Computed values

r2SCAN predicts that ordered Sn<sub>0.5</sub>Si<sub>0.5</sub>O<sub>2</sub> (Cmmm) has a lattice parameter a of 6.254 Å, a b-axis lattice constant of 6.426 Å, a lattice parameter c of 2.950 Å, a crystallographic density D<sub>x</sub> of 5.903 g/cm3 and a mean NN distance of 1.834 Å.